Calculated properties

Q: What does PBEsol give for Pd2Al (Cmc21)?
A: The unit cell volume is 176.4 Å³, the number of formula units Z is 4 and the volume per atom is 14.70 Å³.

Q: What does MS-PBEl give for K4OI2 (I4/mmm)?
A: The unit cell volume (Z = 2) is 530.4 Å³ and the volume per atom is 37.89 Å³.

Q: What does PBEsol give for Ba2InO3F (P4/nmm)?
A: The unit cell volume is 238.6 Å³ and the number of formula units Z is 2.

Task: estimate the r2SCAN result for CoZn4Zr (Pmma, #51).
Answer: unit cell volume (12 atoms) 178.4 Å³ and volume per atom 14.87 Å³